Calculated properties

[HSE06 with spin–orbit coupling] Bi2CaO4 (C2/m), electron carriers: Seebeck coefficient at 600 K (doping 1e+18 per cm³) = -519 μV/K, Seebeck coefficient at 600 K (doping 1e+19 per cm³) = -322 μV/K, Seebeck coefficient at 600 K (doping 1e+20 per cm³) = -143 μV/K
[HSE06 with spin–orbit coupling] AsCdPSn (I2_12_12_1), electron carriers: Seebeck coefficient at 600 K (doping 1e+18 per cm³) = -235 μV/K, Seebeck coefficient at 600 K (doping 1e+19 per cm³) = -91 μV/K
[r²SCAN with spin–orbit coupling] Ca2P3Zn2 (C2/m), electron carriers (remark: The undoped crystal's own electrons and holes change the coefficient by 10 μV/K or more up to 10¹⁸ per cm³ at 600 K and up to 10¹⁹ at 900 K, and the second set's often at heavier doping and lower temperature too. Those values hang on the gap, and on giving electrons and holes the same relaxation time. r2SCAN usually makes a gap too narrow. HSE06 gives these bands a gap of 0.98 eV): Seebeck coefficient at 600 K (doping 1e+18 per cm³) = -488 μV/K, Seebeck coefficient at 600 K (doping 1e+19 per cm³) = -385 μV/K, Seebeck coefficient at 600 K (doping 1e+20 per cm³) = -192 μV/K, Seebeck coefficient at 600 K (doping 1e+21 per cm³) = -32 μV/K
[r²SCAN with spin–orbit coupling] AsCuGa2Te2 (I-4m2), electron carriers (remark: The undoped crystal's own electrons and holes change the coefficient by 10 μV/K or more up to 10¹⁸ per cm³ at 600 K and up to 10¹⁹ at 900 K, and the second set's often at heavier doping and lower temperature too. Those values hang on the gap, and on giving electrons and holes the same relaxation time. r2SCAN usually makes a gap too narrow. HSE06 gives these bands a gap of 0.77 eV): Seebeck coefficient at 600 K (doping 1e+18 per cm³) = -353 μV/K, Seebeck coefficient at 600 K (doping 1e+19 per cm³) = -277 μV/K, Seebeck coefficient at 600 K (doping 1e+20 per cm³) = -156 μV/K
[HSE06 with spin–orbit coupling] Au3RbSe2 (P-3m1), electron carriers: Seebeck coefficient at 600 K (doping 1e+18 per cm³) = -519 μV/K, Seebeck coefficient at 600 K (doping 1e+19 per cm³) = -322 μV/K, Seebeck coefficient at 600 K (doping 1e+20 per cm³) = -147 μV/K, Seebeck coefficient at 600 K (doping 1e+21 per cm³) = -72 μV/K
[HSE06 with spin–orbit coupling] Ba3LaS6Sc (R-3c), holes in the valence band: Seebeck coefficient at 600 K (doping 1e+18 per cm³) = 748 μV/K, Seebeck coefficient at 600 K (doping 1e+19 per cm³) = 550 μV/K, Seebeck coefficient at 600 K (doping 1e+20 per cm³) = 354 μV/K, Seebeck coefficient at 600 K (doping 1e+21 per cm³) = 170 μV/K
[r²SCAN with spin–orbit coupling] P4Sr5 (Cmce), electron carriers (remark: The undoped crystal's own electrons and holes change the coefficient by 10 μV/K or more up to 10¹⁸ per cm³ at 900 K, and the second set's often at heavier doping and lower temperature too. Those values hang on the gap, and on giving electrons and holes the same relaxation time. r2SCAN usually makes a gap too narrow. HSE06 gives these bands a gap of 1.49 eV): Seebeck coefficient at 600 K (doping 1e+18 per cm³) = -763 μV/K, Seebeck coefficient at 600 K (doping 1e+19 per cm³) = -565 μV/K, Seebeck coefficient at 600 K (doping 1e+20 per cm³) = -367 μV/K, Seebeck coefficient at 600 K (doping 1e+21 per cm³) = -166 μV/K
[HSE06 with spin–orbit coupling] monoclinic Ge2In2O7, electron carriers: Seebeck coefficient at 600 K (doping 1e+18 per cm³) = -420 μV/K, Seebeck coefficient at 600 K (doping 1e+19 per cm³) = -229 μV/K, Seebeck coefficient at 600 K (doping 1e+20 per cm³) = -78 μV/K
[HSE06 with spin–orbit coupling] AuBiNa2 (Cmcm), holes in the valence band: Seebeck coefficient at 600 K (doping 1e+18 per cm³) = 173 μV/K, Seebeck coefficient at 600 K (doping 1e+19 per cm³) = 354 μV/K, Seebeck coefficient at 600 K (doping 1e+20 per cm³) = 194 μV/K, Seebeck coefficient at 600 K (doping 1e+21 per cm³) = 88 μV/K
[r²SCAN with spin–orbit coupling] As4Se7Sn (P-3m1), holes in the valence band (remark: The undoped crystal's own electrons and holes change the coefficient by 10 μV/K or more up to 10¹⁸ per cm³ at 300 K, up to 10¹⁹ at 600 K and up to 10²⁰ at 900 K, and the second set's often at heavier doping and lower temperature too. Those values, of which some even have their sign reversed, hang on the gap, and on giving electrons and holes the same relaxation time. r2SCAN usually makes a gap too narrow. HSE06 gives these bands a gap of 0.42 eV): Seebeck coefficient at 600 K (doping 1e+19 per cm³) = 279 μV/K, Seebeck coefficient at 600 K (doping 1e+20 per cm³) = 245 μV/K, Seebeck coefficient at 600 K (doping 1e+21 per cm³) = 81 μV/K
[r²SCAN with spin–orbit coupling] BaCdSb2 (I4/mmm), holes in the valence band (remark: The undoped crystal's own electrons and holes change the coefficient by 10 μV/K or more up to 10²⁰ per cm³ at 300 K, up to 10²¹ at 600 K and up to 10²¹ at 900 K, and the second set's often at heavier doping and lower temperature too. Those values, of which some even have their sign reversed, hang on the overlap, and on giving electrons and holes the same relaxation time. r2SCAN can close a real gap): Seebeck coefficient at 600 K (doping 1e+19 per cm³) = -27 μV/K, Seebeck coefficient at 600 K (doping 1e+20 per cm³) = -13 μV/K
[r²SCAN with spin–orbit coupling] PtGeS3 (C2/m), electrons: Seebeck coefficient at 600 K (doping 1e+18 per cm³) = -465 μV/K, Seebeck coefficient at 600 K (doping 1e+19 per cm³) = -272 μV/K, Seebeck coefficient at 600 K (doping 1e+20 per cm³) = -114 μV/K, Seebeck coefficient at 600 K (doping 1e+21 per cm³) = -89 μV/K